DFT results

Within r2SCAN, intermetallic Sc2PtAg [P4/mmm] is found to have an avg. Bader charge (Sc) of 1.62 e, an avg. Bader charge (Pt) of -1.98 e and an avg. Bader charge (Ag) of -1.26 e.